Simulation summary

1. CuFePt2 [Pmmm]: DFT-r2SCAN states at the Fermi level per eV per atom of its element (Fe 3d) 0.76, states at the Fermi level per eV per atom of its element (Pt 5d) 0.27, states at the Fermi level per eV per atom of its element (Cu 3d) 0.15
2. anti-ThCr2Si2-type Gd2BiO2(101)/hexagonal CdS(10-10) junction: r2SCAN+rVV10 (remark: this method failed a lab check: work of separation) work of separation 0.82 J/m²
3. H2I2Mn [C2/m]: DFT-HSE06 sizes of the largest moments within atomic spheres (Mn) 4.63 μB
4. BaBiO2(NO3) [Cm], (041) surface: r2SCAN+rVV10 surface energy 0.52 J/m2
5. HfNbAg [I4mm]: DFT-HSE06 calculated band gap 0.00 eV
6. GaAs/Al0.1875Ga0.8125As0.8125P0.1875 on GaAs(001): HSE06 + SOC electron barrier from the first layer into the second 0.214 eV, hole barrier from the first layer into the second 0.165 eV, calculated first layer's gap 1.30 eV, calculated second layer's gap 1.68 eV
7. NiO6RhSr2 [I4/m]: r2SCAN+U mean phonon frequency (Sr) 126 cm-1, mean phonon frequency (Ni) 220 cm-1, mean phonon frequency (Rh) 271 cm-1, mean phonon frequency (O) 387 cm-1
8. Mg2Ir2Zn3 [C2/m]: DFT-r2SCAN interband ε2 (3 eV) 9.8, interband ε2 (5 eV) 6.8